First-principles data

Formula; Symmetry; Method; Magnetic moment per formula unit [μB]
BaSrVO4; Cmcm; r²SCAN+U; 0.00